First-principles data

formula; space group; functional; result
ordered Si₀.₇₅Ge₀.₂₅O₂; C2; r²SCAN; "isotropically averaged linear thermal expansion coefficient (TEC) at 300 K 19.75 ppm/°C; Grüneisen parameter at 300 K 0.534; Cp (300 K) 46.65 J/(mol K); entropy S at T = 298.15 K 47.64 J/(mol K)"
Te₅Se; P1; GGA-PBEsol; "isotropically averaged linear thermal expansion coefficient (TEC) at 300 K 14.97 ppm/°C; Grüneisen parameter at 300 K 1.062; Cp (300 K) 148.98 J/(mol K); entropy S at T = 298.15 K 286.14 J/(mol K)"
ScSi2; C2/m; r²SCAN; "distance to the convex hull 103 meV/atom; atomization energy per atom 4.93 eV per atom; D(E_F) 0.25 per eV per atom; bare Sommerfeld coefficient 1.74 mJ/(mol K²); volumetric mass density 3.21 g/cm³"
Pb₂GeSbS₅; Cmc2₁; r²SCAN+rVV10; "distance to the convex hull 58 meV/atom; atomization energy per atom 3.62 eV per atom; D(E_F) 0.11 per eV per atom; bare Sommerfeld coefficient 2.34 mJ/(mol K²); volumetric mass density 5.92 g/cm³; formation enthalpy with spin-orbit coupling -0.403 eV per atom"